Computed values

Within r2SCAN+rVV10, tetragonal PdNaPS4 (I4/mcm) is found to have a volume of the conventional unit cell (Z = 4) of 642.0 Å³.

Within r2SCAN+rVV10, hexagonal MnRbBr3 (P63/mmc) is found to have a volume of the conventional unit cell of 302.0 Å³ and a number of atoms in the cell of 10.

orthorhombic MoTiH3 (Cmme) was studied in r²SCAN, where its cell volume (Z = 4) equals 162.4 Å³.

Within GGA-PBEsol, orthorhombic USb2 (Pnma) is found to have a unit-cell volume of 312.0 Å³ and a number of formula units Z of 4.

monoclinic TiCl4 (P21/c) was studied in GGA-PBE, where its volume of the conventional unit cell (Z = 4) equals 829.8 Å³ and its volume per atom equals 41.49 Å³.

orthorhombic Ta2VTiO8 (Imm2) was studied in GGA-PBEsol, where its unit cell volume equals 264.2 Å³, its number of formula units Z equals 2 and its volume per atom equals 11.01 Å³.

Within r²SCAN, triclinic MoInO3 (P-1) is found to have a unit-cell volume of 250.4 Å³ and a number of formula units Z of 4.

Within rigid-ion Morse (force field), Li2SiO3 (Cmc21) is found to have a unit-cell volume (24 atoms) of 240.5 Å³.

Within r2SCAN+SOC, tetragonal HgPb4S3Se2 (I4mm) is found to have a unit cell volume of 533.5 Å³ and a number of atoms in the cell of 20.

Within PET-OMAD-S (machine-learned potential), cubic Ca (Im-3m) is found to have a cell volume of 80.10 Å³ and a number of atoms in the cell of 2.

Within PET-OMAD-S+D3(BJ) (machine-learned potential), K2AuAs (Cmcm) is found to have a unit cell volume (16 atoms) of 419.6 Å³.

Within GGA-PBEsol, Mn2InGa (P4/mmm) is found to have a unit cell volume of 57.72 Å³ and a number of atoms in the cell of 4.

orthorhombic Sn3PdRh2La2 (Amm2) was studied in r²SCAN, where its cell volume V (Z = 2) equals 377.7 Å³.

hexagonal TiSc2B6 (P6/mmm) was studied in r²SCAN, where its unit cell volume equals 85.92 Å³ and its number of formula units Z equals 1.

Within N12, tetragonal CuNa4KO2Se (P4/mmm) is found to have a unit-cell volume of 186.1 Å³ and a number of atoms in the cell of 9.

tetragonal Be3As2 (P42/nmc) was studied in r²SCAN, where its volume of the conventional unit cell (Z = 8) equals 593.6 Å³ and its volume per atom equals 14.84 Å³.